Computed values

When amorphous SiO2/largely crystalline HfO2 with an oxide layer of 75% Rb and 25% Ta is calculated with r2SCAN with HSE06's opening (remark: a learned potential made the glass), the calculated slab band gap is 4.171 eV.
We ran r2SCAN with HSE06's opening on the amorphous-SiO2/mostly crystalline HfO2 interface with an oxide layer of Mg at a dose of 3.6×10¹⁴ cations per cm² (remark: a learned potential made the glass; this method failed its lab check) and found that its calculated slab band gap is 4.872 eV.
When amorphous SiO2/largely crystalline HfO2 with a mixed oxide layer of 75% Al and 25% Hg is calculated with r2SCAN with HSE06's opening (remark: a learned potential made the glass), the calculated slab band gap is 3.645 eV.